Simulation summary

NbO(PO4) (P4/n) was studied in r²SCAN, harmonic, at constant volume, where its r2SCAN harmonic phonon heat capacity at 298 K equals 114.1 J/(mol K).
V3Ni2SiO (Fd-3m, cubic) was studied in r²SCAN, harmonic, at constant volume, where its r2SCAN harmonic phonon heat capacity at 298 K equals 147.7 J/(mol K).
Within r²SCAN, harmonic, at constant volume, Ba3Ru2O7 (I4/mmm, tetragonal) is found to have a r2SCAN harmonic phonon heat capacity at 298 K of 254 J/(mol K).
Ti3AlB4 (P-6m2, hexagonal) was studied in r²SCAN+rVV10, harmonic, at constant volume, where its r2SCAN harmonic phonon heat capacity at 298 K equals 130.4 J/(mol K).
Within r²SCAN, harmonic, at constant volume, Sc6C2O3 (C2/m, monoclinic) is found to have a r2SCAN harmonic phonon heat capacity at 298 K of 218 J/(mol K).
Cu2ZnSnSe2S2 (Fmm2, orthorhombic) was studied in r²SCAN, harmonic, at constant volume, where its r2SCAN harmonic phonon heat capacity at 298 K equals 186.4 J/(mol K).
Within r²SCAN, harmonic, at constant volume, pyrochlore In2Ge2O7 is found to have a r2SCAN harmonic phonon heat capacity at 298 K of 202 J/(mol K).
Ag2BeSiO4 (P1, triclinic) (element: Ag) was studied in r²SCAN, harmonic, at constant volume, where its r2SCAN harmonic phonon heat capacity at 298 K equals 140.8 J/(mol K).
Within r²SCAN, harmonic, at constant volume, Sr2RhO3 (Immm, orthorhombic) is found to have a r2SCAN harmonic phonon heat capacity at 298 K of 127.8 J/(mol K).
TaNbNi6 (Pmm2, orthorhombic) was studied in r²SCAN, harmonic, at constant volume, where its r2SCAN harmonic phonon heat capacity at 298 K equals 184.8 J/(mol K).
Within r²SCAN, harmonic, at constant volume, Y3Cu4Ge4 (Immm) (element: Y) is found to have a r2SCAN harmonic phonon heat capacity at 298 K of 261 J/(mol K).
orthorhombic Bi2SiO5 (Cmc2_1, orthorhombic) was studied in r²SCAN, harmonic, at constant volume, where its r2SCAN harmonic phonon heat capacity at 298 K equals 150.4 J/(mol K).
Within r²SCAN, harmonic, at constant volume, SrZn2N2 (P-3m1, trigonal) is found to have a r2SCAN harmonic phonon heat capacity at 298 K of 106.5 J/(mol K).
ZrTi2Ge (Cmcm) was studied in r²SCAN, harmonic, at constant volume, where its r2SCAN harmonic phonon heat capacity at 298 K equals 92.8 J/(mol K).
Within r²SCAN+rVV10, harmonic, at constant volume, BaBe2N2 (I4/mcm) is found to have a r2SCAN harmonic phonon heat capacity at 298 K of 79.5 J/(mol K).
Within r²SCAN, harmonic, at constant volume, Ti4CO5 (C2, monoclinic) is found to have a r2SCAN harmonic phonon heat capacity at 298 K of 188 J/(mol K).
Within r²SCAN, harmonic, at constant volume, V3Ru5CuGe (Cm, monoclinic) is found to have a r2SCAN harmonic phonon heat capacity at 298 K of 230 J/(mol K).
In experiments on BeF2 (phase not stated), the heat capacity is 51.8 J/(mol K) (298 K). Within r²SCAN, harmonic, at constant volume, BeF2 (I4_1/a, tetragonal) is found to have a r2SCAN harmonic phonon heat capacity at 298 K of 49.5 J/(mol K).
Within r²SCAN, harmonic, at constant volume, C15 YNi2 is found to have a r2SCAN harmonic phonon heat capacity at 298 K of 70.8 J/(mol K).
Fe2Co7Al2B8 (Imm2, orthorhombic) was studied in r²SCAN, harmonic, at constant volume, where its r2SCAN harmonic phonon heat capacity at 298 K equals 350 J/(mol K).
Within r²SCAN, harmonic, at constant volume, LaBi2O4Cl (P4/mmm, tetragonal) is found to have a r2SCAN harmonic phonon heat capacity at 298 K of 173.6 J/(mol K).
Within r²SCAN, harmonic, at constant volume, LaAl11 (I4_1/amd, tetragonal) is found to have a r2SCAN harmonic phonon heat capacity at 298 K of 271 J/(mol K).
Within r²SCAN, harmonic, at constant volume, TbNi6Ge4 (P-6m2, hexagonal) is found to have a r2SCAN harmonic phonon heat capacity at 298 K of 256 J/(mol K).
ZnH(OH) (P213) was studied in r²SCAN, harmonic, at constant volume, where its r2SCAN harmonic phonon heat capacity at 298 K equals 58.4 J/(mol K).
Within r²SCAN+rVV10, harmonic, at constant volume, AgCdAlTe3 (Cm, monoclinic) is found to have a r2SCAN harmonic phonon heat capacity at 298 K of 142.8 J/(mol K).
B21O24N5 (R32) was studied in r²SCAN, harmonic, at constant volume (remark: relaxed again to a c axis 10% shorter than its try's), where its r2SCAN harmonic phonon heat capacity at 298 K equals 585 J/(mol K).
Sr3Ta4O12 (Im-3, cubic) was studied in r²SCAN, harmonic, at constant volume, where its r2SCAN harmonic phonon heat capacity at 298 K equals 376 J/(mol K).
When LiF (Fm-3m) is measured, the heat capacity is 40.2 J/(mol K) (300 K). Within r²SCAN, harmonic, at constant volume, wurtzite LiF (P63mc) is found to have a r2SCAN harmonic phonon heat capacity at 298 K of 38.2 J/(mol K).
Within r²SCAN+rVV10, harmonic, at constant volume, TlCu3In6SiTe13 (P1, triclinic) is found to have a r2SCAN harmonic phonon heat capacity at 298 K of 578 J/(mol K).
CaIr2Si2 (P4/nmm) was studied in r²SCAN, harmonic, at constant volume, where its r2SCAN harmonic phonon heat capacity at 298 K equals 112.0 J/(mol K).
Al2Si2O7 (C2/c, monoclinic) was studied in r²SCAN, harmonic, at constant volume, where its r2SCAN harmonic phonon heat capacity at 298 K equals 165 J/(mol K).
Within r²SCAN, harmonic, at constant volume, PbBiOF3 (P4/nmm, tetragonal) is found to have a r2SCAN harmonic phonon heat capacity at 298 K of 138.0 J/(mol K).